[r²SCAN] ScMg2 (P6/mmm, No. 191): modulus of rigidity (G) = 28.5 GPa, elastic modulus = 71.1 GPa, Poisson coefficient = 0.25, mass per unit volume = 2.21 g/cm3, incompressibility K = 46.7 GPa, A^U = 0.72
[HSE] Sr2AuAl (Amm2, No. 38): wavenumber of the lowest-lying optical phonon at the Brillouin zone centre (negative if imaginary) = 51.15 cm^-1
[HSE12s] SrCuSn2, (001)-oriented film, about 9 Å thick: density of states within about 0.2 eV of the Fermi energy = 0.387 states/eV per atom
[PBE0] monoclinic ZrO2 (P21/c), La on Zr's site next to Y on Zr's site (remark: the host may rearrange around La_Zr–Y_Zr(+1)): (1+/0) thermodynamic transition level above the valence band edge = 0.83 eV
[r2SCAN with spin–orbit coupling] Sr4Cu2O7 (P2_1/c, No. 14) (remark: The undoped crystal's own electrons and holes change the coefficient by 10 μV/K or more up to 10¹⁹ per cm³ at 900 K, and the second set's often at heavier doping and lower temperature too. Those values hang on the gap, and on giving electrons and holes the same relaxation time. r2SCAN usually makes a gap too narrow): 600 K conductivity-to-relaxation-time ratio (undoped) = 0.00026 ×10¹⁸ per Ω m s, 900 K conductivity-to-relaxation-time ratio (undoped) = 0.011 ×10¹⁸ per Ω m s
[WC] Ba4Ni (Fdd2, No. 43), +1% biaxial strain in the (001) plane: density of states within about 0.2 eV of the Fermi energy = 0.756 states/eV per atom
[HSE03] Ag3MnF7 (Cm, No. 8): largest local magnetic moment (spin contribution) = 2.691 μ_B
[r2SCAN+rVV10] HgIn2Se2Br3 (P-1, No. 2): theoretical band-gap energy = 2.43 eV